{"formula": "ordered Mg0.75Zn0.25O", "sg": "Pm-3m", "xc": "a calculation of effective masses (r2SCAN on HSE06's structure, without spin-orbit coupling)", "average effective mass of holes with the r²SCAN functional [m_0]": 0.92, "DOS effective mass of electrons mde [m_0]": 0.30, "electron effective mass in the lightest direction [m_0]": 0.31, "electron effective mass in the heaviest direction [m_0]": 0.31, "interband spacing to the next-higher band at the electron band edge [eV]": 3.96, "hole density-of-states effective mass [m_0]": 6.54}
{"formula": "Na3AgS2", "sg": "Ibam", "xc": "a calculation of effective masses (r2SCAN on HSE06's structure, without spin-orbit coupling)", "average effective mass of holes with the r²SCAN functional [m_0]": 1.62, "DOS effective mass of electrons mde [m_0]": 0.41, "electron effective mass in the lightest direction [m_0]": 0.37, "electron effective mass in the heaviest direction [m_0]": 0.48, "interband spacing to the next-higher band at the electron band edge [eV]": 0.77, "hole density-of-states effective mass [m_0]": 2.65}